Calculated properties

r2SCAN+rVV10 predicts that Gd2IrTe (gadolinium iridium telluride) (P2_1/m, No. 11) has a cell volume (Z = 4) of 420.5 Å³ and a volume per atom of 26.28 Å³.

PET-OMAD-S (machine-learned potential) gives BaCaWO3F4 (Cc, No. 9) a cell volume of 584.9 Å³ and a number of formula units Z of 4.

r2SCAN+D3(BJ) predicts that intermetallic LaCa (R-3m, No. 166) has a cell volume (hexagonal axes) of 233.9 Å³, a number of formula units Z of 3 and a volume per atom of 38.98 Å³.

r²SCAN gives Li2AgSn (Fm-3m) a cell volume of 274.2 Å³, a number of atoms in the cell of 16 and a volume per atom of 17.14 Å³.

SevenNet-0 (machine-learned potential) predicts that Tl6SiGeF14 (Cmmm, No. 65) has a cell volume of 788.9 Å³ and a number of atoms in the cell of 44.

GFN1-xTB (tight binding) gives Ga5PAs4 (I-4m2, No. 119) a cell volume (20 atoms) of 473.9 Å³ and a volume per atom of 23.70 Å³.

PBEsol predicts that Co2NiSn4 (R-3m) has a cell volume (hexagonal axes, Z = 3) of 371.2 Å³.

r²SCAN predicts that CeFe4B4 (cerium iron boride) (P4_2/n, No. 86) has a cell volume of 190.3 Å³ and a number of formula units Z of 2.

MACE-MPA-0 (machine-learned potential) predicts that lanthanum niobate (LaNbO4) (Cmc2_1, No. 36) has a cell volume of 341.0 Å³, a number of formula units Z of 4 and a volume per atom of 14.21 Å³.

MACE-MPA-0+D3(BJ) (machine-learned potential) predicts that NbP (I41md) has a cell volume (8 atoms) of 120.5 Å³.

MS2 predicts that alpha-cerium dicarbide has a cell volume (6 atoms) of 91.74 Å³ and a volume per atom of 15.29 Å³.

r²SCAN gives Nb4N5 (niobium nitride) (I4/m, No. 87) a cell volume (Z = 2) of 202.5 Å³ and a volume per atom of 11.25 Å³.

SevenNet-l3i5+D3(BJ) (machine-learned potential) predicts that LiOH (P4/nmm) has a cell volume (6 atoms) of 50.19 Å³ and a volume per atom of 8.365 Å³.

r²SCAN predicts that intermetallic YFe3 (R-3m, No. 166) has a cell volume (hexagonal axes) of 568.4 Å³, a number of atoms in the cell of 36 and a volume per atom of 15.79 Å³.

PET-OMAD-S (machine-learned potential) predicts that LaLiCdAs2 (P3m1) has a cell volume of 116.2 Å³ and a number of atoms in the cell of 5.

PBEsol predicts that Mg2ScNbO6 (Fm-3m) has a cell volume of 495.7 Å³ and a number of formula units Z of 4.

PBEsol predicts that intermetallic TaW2Mo3 (I4/mmm, No. 139) has a cell volume of 378.2 Å³, a number of formula units Z of 4 and a volume per atom of 15.76 Å³.

PBEsol gives Ba8Si3GeO16 (Pm, No. 6) a cell volume of 443.9 Å³ and a number of atoms in the cell of 28.

PBEsol predicts that intermetallic RuCuAl (F-43m, No. 216) has a cell volume (12 atoms) of 176.5 Å³ and a volume per atom of 14.71 Å³.

r²SCAN gives Nb5Sn (Cmmm) a cell volume of 222.2 Å³, a number of formula units Z of 2 and a volume per atom of 18.52 Å³.

PET-OMAD-S (machine-learned potential) predicts that platinum monogermanide (PtGe) (F-43m, No. 216) has a cell volume (Z = 4) of 170.1 Å³.

PBE+SOC gives Sn2GeC (P3m1, No. 156) a cell volume (Z = 2) of 186.9 Å³.

PBE predicts that CdZn2Se3 (cadmium zinc selenide) (P6_3mc, No. 186) has a cell volume (Z = 2) of 309.5 Å³.

r2SCAN+D4 gives Ge2Sb2S5 (P-3m1, No. 164) a cell volume (Z = 1) of 208.4 Å³.